Calculated properties

orthorhombic Cs2VO3 in Cmcm; r2SCAN+U+rVV10; enthalpy of formation: -2.26 eV/atom
trigonal NaRuIrO6 in P312; HSE06; enthalpy of formation: -0.86 eV/atom
cubic PdPt3 in Pm-3m; r2SCAN+rVV10; enthalpy of formation: -0.03 eV/atom
rhombohedral Na2DyScSe4 in R-3m; r2SCAN+rVV10; enthalpy of formation: -1.91 eV/atom